Q: What does r2SCAN+rVV10, against HSE06's band edges give for vanadium at the tellurium position in TaTeCl9 [C2/c]?
A: The defect's donor level, below the conduction-band bottom is 2.66 eV, the defect's acceptor level, above the valence-band top is 2.75 eV and the defect's deepest level, from the nearer band edge is 1.07 eV.

Task: estimate the r2SCAN with HSE06 band edges result for the zinc vacancy (VZn) in LaZnSbO [P4/nmm].
Answer: transition level above valence band (0/-1) 0.01 eV, transition level below conduction band (0/-1) 0.57 eV, transition level above valence band (-1/-2) 0.05 eV and transition level below conduction band (-1/-2) 0.53 eV

Task: estimate the DFT-r2SCAN result for La4CoIn [C2/m].
Answer: resistivity times mean free path along worst axis 41.5 ×10⁻¹⁶ Ω m²

Q: What does r2SCAN50 give for Cu2CdSnSe2S2 [Fmm2]?
A: The volume is 23 Å³/atom.

Q: What does LAK give for MnNi3S4 [P-43m]?
A: The density of states within about 0.2 eV of the Fermi level is 0.548 states/eV per atom.

Task: estimate the DFT-r2SCAN result for a (102)-oriented SrHfPt surface [P4/nmm] (Hf-terminated, with Pt beneath).
Answer: work function 3.0 eV

Task: estimate the DFT-r2SCAN result for a (110)-oriented Cu3Au-type Ni3Pt surface (terminated by half a layer of Ni, with NiPt beneath).
Answer: tensile surface stress averaged over directions 2.0 N/m

Task: estimate the DFT-r2SCAN result for MgHfNb2N4 [P2/m].
Answer: quadrupole coupling size (Hf) 287 MHz and highest NQR line (Hf) 58.7 MHz

Q: What does r2SCAN + SOC give for VPd2 [Immm]?
A: The orbital moments (spins along c, Pd) is 0.005 μB.

Task: estimate the r2SCAN+U+rVV10 result for Cs2LiTiCl6 [Immm].
Answer: volume 26 Å³/atom

Q: What does DFT-r2SCAN give for Pt5In3 [Cmmm]?
A: The electrons per atom (filled shells, Pt 5d) is 9.1, the band centre from the Fermi level (filled shells, Pt 5d) is -3.49 eV, the electrons per atom (filled shells, In 5s) is 1.1, the band centre from the Fermi level (filled shells, In 5s) is -7.08 eV, the electrons per atom (filled shells, In 5p) is 2.1 and the band centre from the Fermi level (filled shells, In 5p) is -4.89 eV.

Task: estimate the DFT-HSE06 result for Sr4MnSn3O12 [Im-3m].
Answer: computed band gap 3.2 eV

Q: What does r2SCAN+rVV10 give for Fm-3m K2S(110) on P63/mmc Mg3BN3(10-10)?
A: The work of separation is 1.01 J/m², the shortest distance across is 2.42 Å and the interface dipole is -0.655 eV.

Task: estimate the DFT-r2SCAN result for Hf2VMoSb2 [P-4m2].
Answer: net moment 0.0 μB/atom

Task: estimate the r2SCAN+D3(BJ) result for Ga2Al2Te5Se [Cm].
Answer: mean distance from Se to its 3 nearest neighbours 2.524 Å and mean distance from Te to its 3 nearest neighbours 2.718 Å

Q: What does DFT-HSE06 give for (NF3)(CF4) [P21/m]?
A: The computed least direct gap is 9.17 eV.